Computed values

compound; space group; system; theory; remark; result
hexagonal Laves phase GdRu2; -; -; r2SCAN; -; "energy above hull 0.0 meV/atom; cohesive energy 5.79 eV/atom; states at Fermi level 0.97 per eV per atom; unenhanced Sommerfeld coefficient 6.84 mJ/(mol K²); density 11.11 g/cm³"
orthorhombic HfTi2; No. 63; -; r2SCAN; -; "energy above hull 55 meV/atom; cohesive energy 5.21 eV/atom; states at Fermi level 0.88 per eV per atom; unenhanced Sommerfeld coefficient 6.21 mJ/(mol K²); density 7.99 g/cm³; formation energy with spin-orbit coupling 0.035 eV/atom"
monoclinic KAg2Br4; No. 15; -; r²SCAN+rVV10; -; "energy above hull 68 meV/atom; cohesive energy 2.66 eV/atom; states at Fermi level 0.68 per eV per atom; unenhanced Sommerfeld coefficient 11.20 mJ/(mol K²); density 4.63 g/cm³"
tetragonal Ti5Ni4Ir; No. 123; -; r2SCAN; -; "energy above hull 67 meV/atom; cohesive energy 5.38 eV/atom; states at Fermi level 0.78 per eV per atom; unenhanced Sommerfeld coefficient 18.3 mJ/(mol K²); density 8.04 g/cm³; formation energy with spin-orbit coupling -0.460 eV/atom"
tetragonal Y2RuAg; No. 123; -; r2SCAN; -; "energy above hull 0.0 meV/atom; cohesive energy 4.75 eV/atom; states at Fermi level 0.53 per eV per atom; unenhanced Sommerfeld coefficient 4.96 mJ/(mol K²); density 7.38 g/cm³"
trigonal TiRu3Be8; No. 156; -; r2SCAN; -; "energy above hull 43 meV/atom; cohesive energy 4.96 eV/atom; states at Fermi level 0.39 per eV per atom; unenhanced Sommerfeld coefficient 11.2 mJ/(mol K²); density 6.06 g/cm³"
triclinic Ga2O2(SeO3); No. 2; -; PET-MAD, harmonic, on a structure that the potential relaxed and DFT didn't; -; "ratio of the lowest phonon gap's upper edge to its lower (1 if there is no gap) by a learned potential 1.02; zero-point energy by a learned potential 69.7 meV per atom; vibrational entropy at 298 K by a learned potential 156.8 J/(mol K)"
rhombohedral Sr2Ni5Cu12; No. 166; -; PBEsol+DMFT at 600 K with a fixed double counting; -; "magnetic ions' share of the states at the poorer edge of the gap by DMFT, taken as 0 if there is no gap or a wide band sets it 0.00 %; electronic heat capacity coefficient by DMFT 29.3 mJ/(mol K²)"
monoclinic Sc3MgN; No. 12; -; r2SCAN; -; "energy above hull 73 meV/atom; cohesive energy 4.54 eV/atom; states at Fermi level 0.53 per eV per atom; unenhanced Sommerfeld coefficient 6.20 mJ/(mol K²); density 3.02 g/cm³"
orthorhombic AgPdO2; No. 47; -; PBEsol+DMFT; -; electronic heat capacity coefficient γ 4.380 mJ/(mol K²)
cubic ZrP; No. 225; -; PBEsol; -; "mean linear thermal expansion coefficient at 300 K 8.429 10⁻⁶/K; mean Grüneisen parameter at 300 K 1.791; heat capacity at constant pressure at 300 K 45.60 J/(mol K); entropy at 298.15 K 53.20 J/(mol K)"
orthorhombic YCo2Cu3; No. 51; double counting: fixed, bands: r2scan, kelvin: 600; r²SCAN+DMFT at 600 K with a fixed double counting; -; "magnetic ions' share of the states at the poorer edge of the gap by DMFT, taken as 0 if there is no gap or a wide band sets it 0.00 %; electronic heat capacity coefficient by DMFT 37.2 mJ/(mol K²)"
monoclinic PtSiSb; No. 14; -; r2SCAN; -; "vibrational entropy (50 K) 8.1 J/(mol K); vibrational entropy (100 K) 29.1 J/(mol K); vibrational entropy (200 K) 65.7 J/(mol K); vibrational entropy (298 K) 91.8 J/(mol K); vibrational entropy (600 K) 141.6 J/(mol K); vibrational entropy (1000 K) 179.1 J/(mol K)"
a-Hf29.3Sr7.4Al2.3O43.9N17.1; -; -; r²SCAN+rVV10; a learned potential made the glass; "vibrational entropy at 300 K 2.60 k_B per atom; zero-point energy 65.4 meV/atom"
trigonal CoTiRuO6; No. 163; -; r²SCAN+U; -; "energy above hull 95 meV/atom; states at Fermi level 0.29 per eV per atom; unenhanced Sommerfeld coefficient 6.12 mJ/(mol K²); density 5.39 g/cm³"
Pd5Al6; P-3m1; -; a learned potential, harmonic, at constant volume, without any electrons' part, on a structure that the potential relaxed and DFT didn't; -; harmonic heat capacity at 298 K by a learned potential 252 J/(mol K)
monoclinic LaPtSn3; No. 11; -; r2SCAN; -; "energy above hull 63 meV/atom; cohesive energy 4.58 eV/atom; states at Fermi level 0.33 per eV per atom; unenhanced Sommerfeld coefficient 3.95 mJ/(mol K²); density 8.95 g/cm³; formation energy with spin-orbit coupling -0.685 eV/atom"
cubic CaLa12Ni6; No. 204; -; r2SCAN; -; "energy above hull 22 meV/atom; cohesive energy 4.24 eV/atom; states at Fermi level 1.33 per eV per atom; unenhanced Sommerfeld coefficient 59.7 mJ/(mol K²); density 6.07 g/cm³"
monoclinic Hf4Fe2Sn5; No. 10; -; r2SCAN; -; "energy above hull 103 meV/atom; cohesive energy 4.83 eV/atom; states at Fermi level 0.40 per eV per atom; unenhanced Sommerfeld coefficient 10.4 mJ/(mol K²); density 10.55 g/cm³; formation energy with spin-orbit coupling -0.185 eV/atom"
rhombohedral Y3FeNi8; No. 166; -; r2SCAN; -; "energy above hull 48 meV/atom; cohesive energy 4.80 eV/atom; states at Fermi level 0.87 per eV per atom; unenhanced Sommerfeld coefficient 24.6 mJ/(mol K²); density 7.63 g/cm³"
hexagonal Zr4SiC2P; No. 187; -; r2SCAN; -; "energy above hull 98 meV/atom; cohesive energy 6.79 eV/atom; states at Fermi level 0.34 per eV per atom; unenhanced Sommerfeld coefficient 6.48 mJ/(mol K²); density 5.79 g/cm³"
tetragonal RuIr2Ga4; No. 139; -; r2SCAN; -; "energy above hull 83 meV/atom; cohesive energy 4.96 eV/atom; states at Fermi level 0.32 per eV per atom; unenhanced Sommerfeld coefficient 5.18 mJ/(mol K²); density 12.01 g/cm³; formation energy with spin-orbit coupling -0.382 eV/atom"
tetragonal ScIrRhAl; No. 119; -; PBEsol+DMFT; -; electronic heat capacity coefficient γ 0.976 mJ/(mol K²)
triclinic Co3Cr4(PO4)6; No. 2; -; r²SCAN+U; -; "vibrational entropy (50 K) 18 J/(mol K); vibrational entropy (100 K) 104 J/(mol K); vibrational entropy (200 K) 329 J/(mol K); vibrational entropy (298 K) 536 J/(mol K); vibrational entropy (600 K) 1029 J/(mol K); vibrational entropy (1000 K) 1458 J/(mol K)"